Compound	Symmetry	System	Theory	Remark	Result
ZrO2	-	Mg migration by the interstitial mechanism, monoclinic, charge +2	RPA+ on HSE06's orbitals	this method missed its lab check	three-dimensional diffusion barrier 2.61 eV
diamond-cubic C	Fd3̄m	Hfᵢ diffusion, neutral charge state	HSE06 hybrid DFT	-	three-dimensional migration energy 3.25 eV
InP	-	Cuᵢ diffusion, 1+ charge state	HSE06 hybrid DFT	-	three-dimensional migration energy 0.74 eV
OZn	-	v_Zn migration, 2- charge state	RPA+ on r2SCAN's orbitals	not checked against measurements	activation energy for one nearest-neighbor hop (3.21 Å) 1.07 eV
β-Ga₂O₃	-	Alᵢ diffusion, 3+ charge state	r2SCAN meta-GGA	this method missed its lab check	migration barrier along [0 0 1] 0.75 eV
GaSb	-	Sn migration by the interstitial mechanism, zinc-blende, charge +2	r2SCAN meta-GGA	-	three-dimensional diffusion barrier 1.44 eV